First-principles data

Bi3 Sc4 Se1 (P4/mmm), spin-orbit: if heavy by the Boltzmann equation for a metal (r2SCAN, scaled by Ziman's formula, with PBEsol's spin-orbit correction) -> ρ_ph(77 K) from Ziman's resistivity formula 14.19 uOhm cm
WO3 (Pbcn), Mg substituting for W, 1 in 8 by DFT-HSE06 (remark: doubtful: the cell isn't fully relaxed) -> ΔE_sub 8.10 eV
YZr2Co9 (R-3m) by DFT-r2SCAN -> DOS at the Fermi level 1.07 per eV per atom
Cl4 Mn1 Na2 (Pbam) by r2SCAN+U -> ∂E_g/∂p -60.6 meV/GPa, calculated hydrostatic deformation potential of the gap (dE_g/dlnV) 1.79 eV, volume scaling exponent of the magnetic moment 0.01, bulk modulus (K) 29.6 GPa